compound	space group	functional	remark	formation energy referenced to the P4/mmm phases of ScTi2Ni3 and MgTi2Ni3 [meV per atom]
MgScTi4Ni6	I4/mmm	optB88-vdW	doubtful: it includes the strain energy of another functional's geometry	-4.262